DFT results

## AgCu2SbSe4 in I-42m, no. 121
r²SCAN results
rms displacement of Ag along c at 298 K: 0.163 Å
rms displacement of Ag perpendicular to c at 298 K: 0.180 Å
rms displacement of Cu along c at 298 K: 0.160 Å
rms displacement of Cu perpendicular to c at 298 K: 0.153 Å
rms displacement of Sb along c at 298 K: 0.106 Å
rms displacement of Sb perpendicular to c at 298 K: 0.109 Å

## Cs2HgGeSe4 in C2/c, temperature: 300
Boltzmann equation in PET-MAD, on a structure that the potential relaxed and DFT didn't results
average phonon linewidth-to-frequency ratio at 300 K from the Boltzmann transport equation with a machine-learned interatomic potential: 10.81 %